First-principles data

Task: estimate the MPB, on r2SCAN with the gap of HSE06 result for cubic KTO.
Answer: minimum wavelength for anomalous GVD in a waveguide 693 nm